DFT results

rigid-ion Morse (force field) run on SnGe3O8 [P2] finished: volume of the conventional unit cell = 119.3 Å³, number of formula units Z = 1
PBE run on rhombohedral Cr2Se3 finished: unit-cell volume (hexagonal axes, 30 atoms) = 614.1 Å³, volume per atom = 20.47 Å³